[DFT-PBEsol] magnesium tin nitride [R3m]: cell volume V (hexagonal axes) = 168.3 Å³, number of formula units Z = 3, volume per atom = 14.03 Å³
[DFT-r2SCAN] Ir3Fe2Ni2 [Cmcm] (remark: doubtful): cell volume V = 355.4 Å³, number of formula units Z = 4
[DFT-r2SCAN] MgZn2SSe2 [Cm]: cell volume V = 272.7 Å³, number of formula units Z = 2
[DFT-r2SCAN] NpRu2Al [Fm-3m]: cell volume V = 261.9 Å³, number of atoms in the cell = 16
[r2SCAN+rVV10] NbTeS [R3m]: cell volume V (hexagonal axes) = 209.6 Å³, number of atoms in the cell = 9
[revPBE+D3] double perovskite Ca2AlTaO6: cell volume V = 222.4 Å³, number of formula units Z = 2, volume per atom = 11.12 Å³
[r2SCAN+rVV10] Li2Ga2Te3Se [C2]: cell volume V = 443.7 Å³, number of atoms in the cell = 16, volume per atom = 27.73 Å³
[DFT-r2SCAN] RbIn4I5 [I4/m]: cell volume V (Z = 2) = 883.4 Å³
[DFT-r2SCAN] MnThF6 [Cmmm]: cell volume V = 384.3 Å³, number of formula units Z = 4
[DFT-r2SCAN] Ca2Sc3HfO8 [Pmn21]: cell volume V (Z = 4) = 664.7 Å³, volume per atom = 11.87 Å³
[DFT-r2SCAN] Ge2STe [P21/m]: cell volume V = 201.1 Å³, number of formula units Z = 2
[DFT-r2SCAN] Mg6RuO8 [Fm-3m]: cell volume V (60 atoms) = 602.4 Å³, volume per atom = 10.04 Å³
[DFT-PBEsol] Mg5Sc4 [I4/mmm]: cell volume V = 412.8 Å³, number of formula units Z = 2, volume per atom = 22.94 Å³
[DFT-r2SCAN] calcium scandate [Cmcm]: cell volume V (28 atoms) = 331.2 Å³
[SevenNet-l3i5 (machine-learned potential)] lithium niobate [C2/m]: cell volume V (20 atoms) = 259.0 Å³
[DFT (LDA)] perovskite strontium ferrate(IV): cell volume V (5 atoms) = 52.59 Å³, volume per atom = 10.52 Å³